formula, space group, functional, remark, net moment [μB/atom]
orthorhombic SrGdO(BO3), Pnma, DFT-r2SCAN, -, 0.00
cubic NaUO3 (sodium uranium oxide), Pm-3m, PBEsol+SOC, -, 0.16
tetragonal intermetallic CeCoIn5, P4/mmm, PBE0, in its own antiferromagnetic order, 0.00
orthorhombic Sr3CaO4 (strontium calcium oxide), Imm2, DFT-r2SCAN, -, 0.00